Computed values

[r2SCAN+rVV10] CdGa2I2Br2 (C2/m): effective mass of holes in the b direction = 0.64 m₀, hole effective mass along the c axis = 0.71 m₀, hole effective mass perpendicular to the bc plane = 1.9 m₀
[r2SCAN+rVV10] VHSe2 (R3m): effective mass of holes in the a–b plane = 1.8 m₀, hole effective mass along the c axis = 1.0 m₀
[r²SCAN] Ca6AlN5 (P6_3/mcm, no. 193): effective mass of holes in the a–b plane = 1.9 m₀, hole effective mass along the c axis = 5.5 m₀
[r2SCAN+rVV10] C6H5AgN2O2S (P21/c): hole eff. mass (8° from c) = 2.5 m₀, effective mass of holes in the b direction = 7.7 m₀, hole mass 8° off the bc-plane normal = 8.6 m₀